Computed values

crystal & space group & case & theory & remark & result \\
\hline
RbTbSe₂ (0001) & No. 166 & top layer a half-occupied layer of Rb, then Se, from the bulk band edges & HSE06 hybrid DFT & The ionisation energy lies outside the usual range, so it may be wrong; 4f levels left out & valence band maximum below the vacuum level 2.1 eV \\
SrPdAu11 & C2/m & - & r2SCAN meta-GGA & - & compression modulus 123 GPa \\
SmCrTeO₆ & No. 163 & - & r2SCAN+U & - & principal component of the electric field gradient at the chromium site 0.94 ×10²¹ V/m²; EFG asymmetry parameter η at the Cr site 0.02; absolute value of the nuclear quadrupole coupling constant of chromium 3.40 MHz; highest ν_NQR(Cr) 1.70 MHz; principal component of the electric field gradient at the tellurium site 2.98 ×10²¹ V/m²; EFG asymmetry parameter η at the Te site 0.04 \\
Li₂HPS₄ & No. 1 & - & HSE06 hybrid DFT & - & a 5.385 Å; lattice parameter b 5.493 Å; c 6.355 Å; density 1.891 g/cm3; mean NN distance 1.947 Å \\
K₆AuH₂F₃ & No. 12 & - & r2SCAN meta-GGA & - & energy separation between the two highest valence bands 0.01 eV \\
Rh₃ZnIn₃ & No. 166 & - & r2SCAN meta-GGA & - & mean Bader basin volume V_Bader of Rh 19.0 Å3; mean Bader basin volume V_Bader of Zn 13.9 Å3; mean Bader basin volume V_Bader of In 17.3 Å3 \\
CuH₁₀C₁₀P₂O₂I & No. 5 & - & r2SCAN and r2SCAN+rVV10 & signs depend on the cell's orientation & ionic contribution to the Pockels coefficient r32 0.64 pm/V; ionic contribution to the Pockels coefficient r61 -0.10 pm/V; ionic contribution to the Pockels coefficient r12 -0.27 pm/V; ionic contribution to the Pockels coefficient r22 -0.91 pm/V; ionic contribution to the Pockels coefficient r41 -0.16 pm/V; ionic contribution to the Pockels coefficient r63 -0.17 pm/V \\
Ga₂Al₂As₂O₉ & No. 55 & at 600 K & r2SCAN meta-GGA & - & median velocity of the phonons responsible for heat conduction 3.5 km s⁻¹ \\
Pb₃P₄O₁₃ & No. 2 & - & BSE on r2SCAN & - & linear dichroism at the O 1s absorption edge 2.44 Mb; redshift of the first oxygen K-edge peak from the conduction band onset by the Bethe-Salpeter equation 0.3 eV \\
Sr3Au4In2Ga2 & P-3m1 & - & r2SCAN meta-GGA & - & reflectivity (450 nm) 59 %; reflectivity (550 nm) 59 %; reflectivity (633 nm) 64 %; reflectivity (650 nm) 64 % \\
L21 MnCo₂As & - & - & r2SCAN meta-GGA & - & compression modulus 197 GPa \\
perovskite KMgF3 & Pm-3m & +1.12% shear strain between [001] and [110] & PET-MAD-S 1.6 (machine-learned potential) & - & strain energy 0.253 meV per atom; stress in shear 0.572 GPa \\
MgRuB & Cmcm & - & r2SCAN meta-GGA & - & optical absorption per unit volume of a small spherical particle in water between 400 and 700 nm 14 μm²/μm³; optical absorption per unit volume of a small spherical particle in water between 700 and 1350 nm 11 μm²/μm³ \\
Y₃CrGa₃Ge₂ & No. 189 & - & r2SCAN meta-GGA & - & mean atomic volume 20 Å³ per atom \\
9R-BaRuO₃ & - & - & GGA-PBEsol & doubtful: the average over energy may be far from the value at the Fermi level itself, and can even change the other way & density of states N(E) averaged over approximately EF ± 0.4 eV 0.590 states/eV per atom \\
MnRhTiS₄ & No. 8 & - & r2SCAN meta-GGA & - & mean on-site interatomic force constant (IFC) for Mn 72 N/m; mean on-site interatomic force constant (IFC) for Rh 170 N/m; mean on-site interatomic force constant (IFC) for Ti 162 N/m; mean on-site interatomic force constant (IFC) for S 132 N/m \\
Nb₄O₅(100)/ZrB₂(0001) interface & - & - & r2SCAN+rVV10 & - & ideal work of separation (W_sep) 4.44 J m-2; closest atomic contact across the interface 2.13 Å; Φ(film) − Φ(substrate) -1.90 eV \\
InPTe & No. 12 & - & rev-vdW-DF2 & doubtful: differences from other cells or methods may come from unequal k-meshes, smearings or other settings & minimum optical phonon frequency ω_min at the Γ point (imaginary modes negative) -52.14 cm⁻¹ \\
ordered Hg₀.₃₇₅Zn₀.₆₂₅S₀.₆₂₅Se₀.₃₇₅ & No. 156 & -1% biaxial strain in the (0001) plane & MACE-MPA-0 (machine-learned potential) & - & mean atomic volume 24 Å³ per atom \\
C₁₄H₁₂BrClOS & No. 1 & - & r2SCAN+rVV10 & - & elastic stiffness constant C24 1.3 GPa; elastic stiffness constant C25 -1.1 GPa; elastic stiffness constant C26 0.6 GPa; elastic stiffness constant C34 -1.3 GPa; elastic stiffness constant C35 4.3 GPa; elastic stiffness constant C36 0.7 GPa \\
Ca₂Ni & No. 62 & - & r2SCAN+rVV10 & - & modulus of elasticity in shear 14.2 GPa; modulus of elasticity in tension 36.1 GPa; lateral contraction ratio ν 0.27; density 2.69 g/cm3; bulk modulus (K) 25.7 GPa; universal elastic anisotropy (AU) 1.0 \\
IrAsTe & P21/c & - & r2SCAN meta-GGA & - & band gap Eg neglecting spin-orbit coupling (r2SCAN) 0.32 eV \\
Ba₄Al₃Ge₅ (0001) & No. 187 & top layer Ba, then 2 Ge & r2SCAN meta-GGA & - & electron work function 3.0 eV \\
ZrNiPdAl & P-3m1 & - & r2SCAN meta-GGA & - & elastic stiffness constant C11 243 GPa; elastic stiffness constant C12 128 GPa; elastic stiffness constant C13 111 GPa; elastic stiffness constant C33 238 GPa; elastic stiffness constant C44 53.1 GPa; elastic stiffness constant C14 -12.7 GPa \\